We ran r2SCAN+D4 on zinc-blende HgSe and found that its cell volume (8 atoms) is 234.7 Å³ and its volume per atom is 29.33 Å³.